First-principles data

1. V5Ge (No. 65): DFT (r2SCAN) hydrostatic bulk modulus 185 GPa
2. Cd2Si2AsP3 (No. 5), missing P atom (v_P), Wyckoff position 4c at (0.25, 0.24, 0.3), growth conditions giving the defect its lowest formation energy: r2SCAN with HSE06 band edges (remark: further charges may be stable) formation energy with Fermi level at valence band top (charge -3) 7.66 eV
3. Zr2As (No. 139), uniaxial strain ε = +1% along [001]: DFT (PBEsol) density of states within about 0.2 eV of the Fermi level 0.595 states/eV per atom, energy relative to the unstrained cell 1.384 meV/atom, uniaxial stress, positive in tension 2.140 GPa
4. Cu2InBSe4 (I-4): DFT (r2SCAN) electronic permittivity 9.33, ionic permittivity 2.46, refractive index 3.05, birefringence 0.020, reflectance below the gap 0.257, electronic polarisability 28.9 Å³ per formula unit
5. WPt (No. 51): DFT (LDA) density of states within about 0.2 eV of the Fermi level 0.641 states/eV per atom, mean Fermi velocity 4.115 10⁵ m/s
6. V5Cr4Ni (P4/mmm): DFT (r2SCAN) states at the Fermi level per eV per atom of its element (V 3d) 0.86, states at the Fermi level per eV per atom of its element (Cr 3d) 0.51, states at the Fermi level per eV per atom of its element (Ni 3d) 0.51
7. MnNi5 (No. 123): DFT (r2SCAN) field gradient Vzz (Mn) -2.19 ×10²¹ V/m², field gradient's asymmetry (Mn) 0.00, quadrupole coupling size (Mn) 17.5 MHz, highest NQR line (Mn) 5.25 MHz
8. Mg3IrGa3Ge2 (No. 189): DFT (r2SCAN) volume 17.5 Å³ per atom
9. alpha-quartz SiO2 (P3221), Al on Si's site next to N on O's site: hybrid DFT (HSE06) (remark: the host may rearrange around Al_Si–N_O(+2)) net spin moment (charge +2) 0 μB
10. La2PdPt4As3 (No. 115): DFT (r2SCAN) states at the Fermi level per eV per atom of its element (La 5d) 0.48, states at the Fermi level per eV per atom of its element (La 4f) 0.10, states at the Fermi level per eV per atom of its element (Pd 4d) 0.32, states at the Fermi level per eV per atom of its element (Pt 5d) 0.42, states at the Fermi level per eV per atom of its element (As 4s) 0.052, states at the Fermi level per eV per atom of its element (As 4p) 0.39
11. MnRh4ZnGa2 (No. 123): DFT (r2SCAN) states at the Fermi level 0.38 per eV per atom
12. BaSrMnTeO6 (F-43m): DFT (PBEsol) (remark: not the ground state) bulk modulus 130 GPa